Mg2GeO4 [Fd-3m] by HISS -> lowest optical-branch frequency at the BZ center (negative for an imaginary mode) 218.1 cm^-1
Si (001)/Rh2Si interface, with Cl segregation by DFT (r2SCAN) -> interfacial energy per unit area (γ_int) 0.41 J m-2
cubic NaCl (100) on top of rhombohedral KDyS2 (10-14) by r2SCAN+rVV10 -> W_sep 0.251 J m-2, shortest film–substrate distance 3.00 angstrom, potential step due to the interface dipole -0.436 eV
ordered MgSe0.75S0.25 [Pmn2_1, no. 31], point defect V_S by r2SCAN+rVV10 with HSE06 band edges (remark: further charges may be stable) -> transition level ε(2+/0) measured from the VBM 1.97 eV, transition level ε(2+/0) measured down from the CBM 1.89 eV
MgCdZn2O4 [I-42m, no. 121], absolute temperature 300 K by DFT (r2SCAN) -> frequency ω at which the normalized cumulative κ_L reaches 50% 54 cm^-1, frequency ω at which the normalized cumulative κ_L reaches 90% 133 cm^-1
SnHg2ZnTe4 [P-4m2, no. 115] by HISS+SOC -> m_e* 0.18 m_0
ordered AlP0.75As0.25 [P-4m2, no. 115] by DFT (PBEsol) -> calculated VBM–CBM gap 1.25 eV
MgPtZn [Imma, no. 74] by DFT (r2SCAN) -> main component V_zz of the EFG tensor at Mg 0.60 ×10²¹ V/m², quadrupole asymmetry parameter for magnesium 0.36, abs(C_Q) for Mg 2.87 MHz, maximum magnesium nuclear quadrupole resonance (NQR) frequency 0.840 MHz, main component V_zz of the EFG tensor at Zn -8.93 ×10²¹ V/m², quadrupole asymmetry parameter for zinc 0.93
W2Co [I4/mcm, no. 140] by DFT (r2SCAN) -> Co–Co nearest-neighbor distance 2.38 angstrom, minimum W–Co interatomic distance 2.53 angstrom
LiVS2 [P-3m1] by DFT (r2SCAN) -> dip position in the reflection spectrum 740 nm, dip reflectivity R_dip 22 %
Na2CaV4O12 [P4/nbm, no. 125] by DFT (r2SCAN) -> main component V_zz of the EFG tensor at Na 0.90 ×10²¹ V/m², quadrupole asymmetry parameter for sodium 0.38, abs(C_Q) for Na 2.28 MHz, maximum sodium nuclear quadrupole resonance (NQR) frequency 1.16 MHz, main component V_zz of the EFG tensor at Ca 1.38 ×10²¹ V/m², quadrupole asymmetry parameter for calcium 0.00
ordered Cs2.5K0.5Bi [P-6m2, no. 187] by LAK -> mean density of states in a window of roughly ±0.2 eV centred on E_F 0.361 states/eV per atom
Sr4CoNbO8 [Cmmm, no. 65], absolute temperature 300 K by r2SCAN+U -> lattice contribution to the thermal conductivity along a within one grain of size 100 nm 4.8 W/m-K, phonon thermal conductivity in the b direction inside one 100 nm grain 3.6 W/m-K, intragranular κ_lat along the c axis (grain size 100 nm) 4.6 W/m-K
Cr4Ru8Be3Sn [Pm-3m] by hybrid DFT (HSE06) (remark: doubtful: it includes the strain energy of another functional's geometry) -> energy relative to the composition-weighted average of CrRu2Sn and CrRu2Be in their Fm-3m forms 45.71 meV/atom
RbICl6 [C2/c] by r2SCAN+rVV10 -> C44 7.9 GPa, C55 7.8 GPa, C66 7.4 GPa, C15 -0.7 GPa, C25 -0.2 GPa, C35 1.9 GPa
RaGa2I6 [R3, no. 146] by r2SCAN+rVV10 -> energy above the hull (EAH) 13 meV/atom, cohesion energy 2.84 eV atom⁻¹, crystallographic density D_x 4.68 g/cm3, formation energy per atom including spin-orbit coupling -0.993 eV atom⁻¹
Nb2PtAu2 [Immm, no. 71] by DFT (r2SCAN) -> volume 16.9 Å³ per atom
(001) Li4Sr3Si2N6 surface [C2/m, no. 12], outermost layer half a plane of Sr, subsurface 2 Li by DFT (r2SCAN) -> surface formation energy 1.07 J m-2
Al2CrS4 [P-1, no. 2] by DFT (r2SCAN) -> C44 42.4 GPa, C55 26.5 GPa, C66 51.5 GPa, C14 -7.0 GPa, C15 5.7 GPa, C16 -4.7 GPa
Li4NCl [R-3m] by r2SCAN shifted to the HSE06 gap -> refractive index at 589 nm (E ⊥ c) 1.97, index of refraction for c-polarized light (589 nm) 2.01
Y3Te2S2 [C2/m, no. 12] by the Boltzmann equation for a metal (on r2SCAN's electron-phonon coupling, with PBEsol's spin-orbit correction) -> conduction-electron mean free path at room temperature calculated with r2SCAN plus any correction for spin-orbit interaction 8.7 nm, phonon contribution to the electrical resistivity at room temperature at the r2SCAN level, with any spin-orbit coupling (SOC) correction included 43.96 μΩ cm, r2SCAN resistivity of a square wire of width 8 nm at room temperature, including any spin-orbit correction 51.4 μΩ cm, r2SCAN Drude scattering time τ of electrons at room temperature, including any SOC correction 13.6 fs, resistivity anisotropy ρ_max/ρ_min 2.27, lowest principal resistivity ρ_min at room temperature (phonon scattering only) 29.88 μΩ cm
Hf6InN [R-3, no. 148] by PET-OMat-S (machine-learned potential) -> polycrystalline shear modulus in the Voigt-Reuss-Hill approximation 52.34 GPa, Young's modulus (Voigt–Reuss–Hill average) 137.0 GPa, elastic modulus C11 184.2 GPa, elastic modulus C12 84.73 GPa, elastic modulus C13 80.73 GPa, elastic modulus C33 218.8 GPa
Cu2V2O7 (copper pyrovanadate) [Fdd2, no. 43] by DFT (r2SCAN) -> m_e* along c 13 m_0, m_e*[100] 16 m_0, m_e* along b 18 m_0
Zr2Fe3Ir [R-3m, no. 166] by DFT (r2SCAN) -> volume 15.5 Å³ per atom